Computed values

| Compound | Space group | System | Functional | Computed VBM–CBM gap [eV] |
|---|---|---|---|---|
| NiAg5 | #65 | (001) biaxial strain, ε = +1.5% | PBEsol | 0.00 |